r2SCAN+U run on ZnFe2V3O11 (P-1) finished: shear modulus = 38.7 GPa, E-modulus = 103 GPa, Poisson ratio (ν) = 0.33, density = 4.03 g cm⁻³, incompressibility K = 93.0 GPa, AU = 0.96